amorphous silicon-carbon-nitrogen-hydrogen (20 at.% Si, 28 at.% C, 15 at.% N and 37 at.% H, ρ = 2.404 g/cm³) was studied in r2SCAN+rVV10 (remark: a learned potential made the glass), where its tensile modulus equals 181 GPa, its CN_avg equals 3.70, its average bond length equals 1.742 angstrom, its formation energy equals -0.245 eV atom⁻¹ and its hydrostatic stress (compression positive) equals 6.0 GPa. Experiment gives Fe2O3 (R-3c) a band gap of 2.2 eV (hematite, direct). Within HSE06+D3, hematite (Fe₂O₃) is found to have a calculated Eg of 3.4 eV.